First-principles data

Sn2SbO6 [P3] / r2SCAN+rVV10 / volumetric mass density: 6.70 g/cm³ / E_hull (compound itself excluded from the hull): 117 meV per atom / cohesive energy: 4.69 eV atom⁻¹
Ti3Ru2 [P4/mmm] / r2SCAN / imaginary dielectric function ε2 (interband only) at 0.5 eV: 61 / imaginary dielectric function ε2 (interband only) at 0.75 eV: 37 / imaginary dielectric function ε2 (interband only) at 1 eV: 32 / imaginary dielectric function ε2 (interband only) at 1.25 eV: 25 / imaginary dielectric function ε2 (interband only) at 1.5 eV: 21 / imaginary dielectric function ε2 (interband only) at 2 eV: 34
O in an interstitial site at the interface between NiSi(001) and the Si(001) substrate, 1.12·10¹⁴ at./cm² / r2SCAN (remark: another sort of site lies lower; the contact is strongly strained; an idealized interface; this method failed its lab check) / interfacial segregation energy (Si bulk reference): -0.98 eV / interface segregation energy with respect to a bulk-like site in NiSi: -3.15 eV / relative solute energy in bulk NiSi (solute in bulk Si taken as zero): 2.17 eV
ZnSe, Mn migration by the interstitial mechanism, zinc-blende, charge +1, unpaired electrons: 4 / r2SCAN (remark: this method missed its lab check) / migration energy Em for 3D transport: 0.37 eV
Rb6InP3S14 [C2/c], S vacancy, site 8f at 0.04 0.48 0.13, in the growth that favours it most / r2SCAN+rVV10 with HSE06 band edges (remark: From another starting structure this defect rearranged the whole cell, so a lower form exists, its energies are upper limits, and its levels may be wrong) / formation energy at the VBM for charge state 0: 0.10 eV / formation energy at the VBM for charge state -1: 2.68 eV / formation energy at the VBM for charge state -2: 5.29 eV
ZrTaPd10 [C2/m] / r2SCAN / atomic volume: 15.4 Å³/atom
SrRhTeO6 [P312] / r2SCAN / Nv at 300 K: 6.5e+19 per cm³ / energy separation to the next valence band of the same spin: 0.33 eV / ΔE to VB top of opposite spin: 0.23 eV
B-tantalum(V) oxide, substitutional Ce on the Ta site, substitution level 1/12 / PBEsol (remark: doubtful) / total magnetization of the cell: 0.606 Bohr magnetons / maximum site-projected spin moment: 0.066 Bohr magnetons
zinc blende cadmium(II) telluride, +3% axial strain in the [110] direction / r2SCAN / frequency of the lowest Γ-point optical mode (negative values denote imaginary frequencies): 132.0 cm-1
kotulskite (PdTe) [P63/mmc], (11-20) surface, 12.5 Å film / HSE12s / density of states N(E) averaged over approximately EF ± 0.2 eV: 0.362 states/eV per atom
Sc6WO12 [R-3], +1% axial strain in the [1-100] direction / r2SCAN / mh* (harmonic average over directions): 1.122 mₑ / energy relative to the unstrained structure: 0.570 meV per atom / stress along the uniaxial loading direction (positive for tension): 1.817 GPa
EuPaN2 [R-3m] / HSE06 / computed VBM–CBM gap: 0.00 eV
AgSbS2 (silver antimony disulfide) [R-3] / r2SCAN+rVV10 / total magnetic moment per atom: 0.00 μ_B/atom
C16H15N3O4 [P-1] / HSE06 / computed Eg (direct): 3.28 eV / computed band gap with SOC: 3.26 eV
Na2PdIn8 [P4/mmm] / r2SCAN / minimum Pd–In interatomic distance: 2.79 Å / In–In nearest-neighbor distance: 3.07 Å / minimum Na–In interatomic distance: 3.24 Å
CoNpI6 [C2/m] / r2SCAN+U+rVV10 / energy separation to the next valence band of the same spin: 0.05 eV
Na2Cu4S3 [C2/m], Na interstitial, defect formation energy minimized over growth conditions / r2SCAN with HSE06 band edges (remark: further charges may be stable) / formation energy at the VBM for charge state +1: 1.47 eV
Cs2Th(AsO4)2 [I4_1/amd] / HSE06 / computed VBM–CBM gap: 5.37 eV
ZrMnGe2 [P4/nmm] / r2SCAN / resistivity–mean free path product along the worst axis: 34.0 ×10⁻¹⁶ Ω m²
CaNaSCl [R3m] / optPBE-vdW / frequency of the lowest Γ-point optical mode (negative values denote imaginary frequencies): 98.68 cm-1
Ba3MgNb2O9 [P-3m1] / r2SCAN / 298 K rms displacement ⟨u_c²⟩^(1/2) of oxygen atoms: 0.083 Å / u_rms of O perpendicular to c at 298 K: 0.083 Å
AlOF [Pmmn] / r2SCAN / enthalpy of formation: -3.49 eV atom⁻¹
Ba6SrIr [C2/c] / r2SCAN / elastic stiffness constant C44: 5.7 GPa / elastic stiffness constant C55: 5.9 GPa / elastic stiffness constant C66: 4.4 GPa / elastic stiffness constant C15: -2.9 GPa / elastic stiffness constant C25: 1.3 GPa / elastic stiffness constant C35: 1.9 GPa
K2LiLuCl6 [Fm-3m] / r2SCAN+rVV10 / valence-band separation Ev1 − Ev2: 0.00 eV
AgCuF3 [P4/mmm] / r2SCAN+U / enthalpy of formation: -1.55 eV atom⁻¹
Mg6NiAg5 [Immm] / r2SCAN / elastic shear modulus: 32.2 GPa / elastic modulus (E): 84.3 GPa / Poisson's ratio: 0.31 / volumetric mass density: 5.94 g/cm³ / bulk modulus B: 73.8 GPa / AU: 2.6
La3Pt2CuIn3 [P-62m], under +4.5% shear between [0001] and [1-100] / optB86b-vdW / density of states N(E) averaged over approximately EF ± 0.2 eV: 0.614 states/eV per atom
PdAs2/α-Ga2O3(0001) stack / r2SCAN / interfacial energy: 1.90 J m⁻²
CoGe2 [Cmce], -0.75% biaxial strain in the (001) plane / PET-OMat-S (machine-learned potential) / atomic volume: 14.5 Å³/atom
Cs2HoYSe4 [P2/m] / r2SCAN+rVV10 (remark: 4f levels left out) / distance to the convex hull: 1 meV per atom / volumetric mass density: 5.47 g/cm³
RhSeBr [P2_1/m] / r2SCAN+rVV10 shifted to the HSE06 gap / refractive index n along [100] at λ = 589 nm: 3.74 / refractive index at 589 nm normal to the ab plane: 4.05 / b-axis refractive index at 589 nm: 4.09
Mg7Ag2Au2 [Imm2] / r2SCAN / electronic density of states at the Fermi level N(EF): 0.30 per eV per atom